Simulation summary

| formula | symmetry | method | unscreened plasma frequency along a [eV] | unscreened plasma frequency along b [eV] | c-axis plasma energy ħω_p [eV] | ω_p (maximum over directions) [eV] |
|---|---|---|---|---|---|---|
| Co2Ga2Ge | P-3m1 | r²SCAN+rVV10 | 5.16 | 5.16 | 3.81 | 5.16 |
| MoO2F | P3_121 | r²SCAN+rVV10 | 4.25 | 4.25 | 3.52 | 4.25 |